crystal; space group; theory; result
Co3Cu2O5; P-3m1; r²SCAN+U; unit cell volume (Z = 2) 204.6 Å³
GaCo3Mn2; Cmmm; r2SCAN meta-GGA; "unit cell volume 137.8 Å³; number of formula units Z 2"
ordered CdSe0.75S0.25; P-43m; Stillinger-Weber (force field); "unit cell volume 215.6 Å³; number of atoms in the cell 8"
Fe3Si; Fm-3m; r2SCAN meta-GGA; unit cell volume (16 atoms) 177.1 Å³
Ag2Ga2STe3; P3m1; r²SCAN+D3(BJ); "unit cell volume 216.1 Å³; number of atoms in the cell 8; volume per atom 27.02 Å³"
In2Ga2BAs5; R3m; MACE-MPA-0 (machine-learned potential); unit cell volume (hexagonal axes, 30 atoms) 725.7 Å³
Ca2TeSeS2; Pmm2; rev-vdW-DF2; "unit cell volume 152.2 Å³; number of formula units Z 1"
TiMnCl4; Imma; r²SCAN+U; "unit cell volume 579.4 Å³; number of formula units Z 4"
ordered GeS0.2Se0.4Te0.4; R3m; optB86b-vdW; unit cell volume (hexagonal axes, 30 atoms) 726.1 Å³
PuGaNa2Br6; R3; r²SCAN+U; "unit cell volume (hexagonal axes, Z = 3) 987.9 Å³; volume per atom 32.93 Å³"
CrAs2; P-6m2; vdW-DF3-opt1; unit cell volume (Z = 1) 51.19 Å³
Zr4AsTe5; P3m1; r²SCAN+rVV10; unit cell volume (10 atoms) 273.0 Å³
Bi2NiNb6; P-62m; PET-OMat-S (machine-learned potential); "unit cell volume 177.0 Å³; number of formula units Z 1"
LaAuSi; I41md; r2SCAN meta-GGA; "unit cell volume (Z = 4) 280.4 Å³; volume per atom 23.37 Å³"
Ag7Ga; Fmmm; GFN1-xTB (tight binding); "unit cell volume 594.5 Å³; number of atoms in the cell 32"
ZrMnSr2Se5; Cmc2_1; r²SCAN+rVV10; unit cell volume (Z = 4) 932.0 Å³